DFT results

[DFT-r2SCAN] Ba5Ta4O15 [P-3m1]: electron Frohlich coupling = 3.52, electron polaron binding = 228 meV, hole Frohlich coupling = 5.01, hole polaron binding = 332 meV, mean longitudinal polar phonon = 62 meV
[r2SCAN+rVV10 shifted to the HSE06 gap] TlCuNpTe3 [Cmcm]: refractive index at long wavelengths = 3.33, electronic permittivity = 11.1, refractive index at 589 nm = 3.33, birefringence at long wavelengths = 0.285, birefringence at 589 nm = 0.186, onset of direct absorption at 1 per μm = 1.37 eV
[DFT-r2SCAN] MnCr2Se4 [C2/m]: theoretical band gap = 0.8 eV
[DFT-r2SCAN] Mg4Pd2Zn [P4/mmm]: bulk modulus = 72 GPa
[DFT (LDA)] EuGe2-type barium silicide, pressurized to 4 GPa (remark: doubtful): density of states within about 0.2 eV of the Fermi level = 0.380 states/eV per atom
[SevenNet-l3i5 (machine-learned potential)] Cu2CdSnSeS3 [P1]: volume = 23 Å³ per atom
[r2SCAN with HSE06's shift] amorphous 37La2O3–63TiO2 (mol%) (remark: a learned potential made the glass): theoretical Tauc gap = 4.540 eV, refractive index at 633 nm = 2.145
[r2SCAN+rVV10] Zn4(P2S6)3 [C2/m]: energy above hull = 0.0 meV/atom, cohesive energy = 3.43 eV/atom, density = 2.72 g/cm³
[SOGGA11] Au9InSb2 [P-3m1] (remark: doubtful): density of states within about 0.4 eV of the Fermi level = 0.317 states/eV per atom
[DFT-r2SCAN] Hf2Se3 [R-3], neutral Hf vacancy (site 1 of 3), 30-atom supercell: density of states within about 0.4 eV of the Fermi level = 0.368 states/eV per atom
[r2SCAN+rVV10] hexagonal TaS2(0001)/rock-salt LiF(100) stack: shortest distance across = 2.94 Å, interface dipole = -0.178 eV
[DFT-r2SCAN] VMo2Ir3 [Pmmm]: elastic constant (C11) = 635 GPa, elastic constant (C12) = 223 GPa, elastic constant (C13) = 98.1 GPa, elastic constant (C22) = 533 GPa, elastic constant (C23) = 228 GPa, elastic constant (C33) = 624 GPa